First-principles data

| crystal | symmetry | system | theory | electron work function [eV] |
|---|---|---|---|---|
| Sc₅Te₂ (0 0 1) surface | Cmcm | Sc₅Te₂ termination above Sc₅Te₂ | r2SCAN | 3.26 |
| Zn₇Al (1 0 0) surface | I4/mmm | thickness t = 3.9 Å | r2SCAN | 4.18 |
| Co₃Ni (0001) surface | P6₃/mmc | - | r2SCAN | 4.93 |
| V₅Ga₂C₃ (011̄8) surface | R3̄m | - | r2SCAN | 3.79 |
| Pd₃Zn₂ (0 1 0) surface | Cmmm | - | r2SCAN | 4.62 |
| Gd2Mo2C3 | C2/m | (100) surface, ending in half a plane of C over Gd | r2SCAN | 4.03 |
| LaZrPd₂Sb₂ (101̄0) surface | P3̄m1 | thickness t = 7.9 Å | HSE06 | 4.27 |
| Fe2NiB | Pnma | (110) surface | r2SCAN | 4.62 |
| alpha-Zr₅Si₄ (0 0 1) surface | - | Zr termination above Zr and Si | r2SCAN | 3.25 |
| Nb₃W₂Mo₄ (112̄1) surface | P3̄m1 | - | r2SCAN | 4.10 |
| full-Heusler LiRhGa₂ (1 1 1) surface | - | Li termination above Ga | r2SCAN | 2.83 |
| Zr₂Ag (1 0 1) surface | I4/mmm | Zr termination above Zr | r2SCAN | 3.52 |